Simulation summary

Within r2SCAN, the (10-10) Mg2 O4 Si1 surface (P-3m1, no. 164) (outermost layer half a layer of Mg, subsurface 2 O, from the bulk band edges) is found to have a surface electron affinity of -0.5 eV.
Within r2SCAN, the (10-11) Na1 S2 Tm1 surface (R-3m, no. 166) (outermost layer half a layer of Na, subsurface S, from the bulk band edges) (remark: 4f levels left out) is found to have a surface electron affinity of 2.6 eV.
Within HSE06, the (001) Cu1 Na2 O7 P2 surface (C2/c, no. 15) (outermost layer half a layer of CuO2, subsurface O, from the bulk band edges) is found to have a surface electron affinity of 3.4 eV.
Within r2SCAN, the (100) beta-CaB4O7 surface (outermost layer CaO, subsurface B, from the bulk band edges) is found to have a surface electron affinity of -1.5 eV.
A sheet of Mo2 S1 Se1 Te2 (Cm, no. 8) (layer count 4) was studied in HSE06+D3 (remark: doubtful), where its surface electron affinity equals 4.2 eV.
Within LDA, the (11-20) Hg1 I2 Mg1 surface (R-3m, no. 166) (film 6.1 angstroms in thickness) is found to have a surface electron affinity of 3.3 eV.
A sheet of SnPtO4 (C2/m) (2 layers) was studied in sX-LDA, where its surface electron affinity equals 5.5 eV.
The (01-12) surface of HoAl3(BO3)4 (R32) (ending in O over AlBO (out of HoAlB2O2), O and O, from the bulk band edges) was studied in HSE06 (remark: 4f levels left out), where its surface electron affinity equals 1.1 eV.
Within r2SCAN+rVV10, the (100) Se5 Sn1 Sr4 surface (I4, no. 79) (outermost layer SnSe, subsurface SrSe, from the bulk band edges) is found to have a surface electron affinity of 2.6 eV.
The (10-10) surface of w-BN (P63mc) (ending in BN over BN, from the bulk band edges) was studied in r2SCAN, where its surface electron affinity equals 0.8 eV. In experiments on BN (cubic, F-43m), the surface electron affinity is -0.3 eV.
the (001) Ca2 F2 O2 surface (C2/m, no. 12) (outermost layer F, subsurface Ca, from the bulk band edges) was studied in r2SCAN, where its surface electron affinity equals 1.3 eV.
the (110) Br4 K2 Pt1 surface (P4/mmm, no. 123) (outermost layer half a layer of K, subsurface Br, from the bulk band edges) was studied in HSE06, where its surface electron affinity equals 2.5 eV.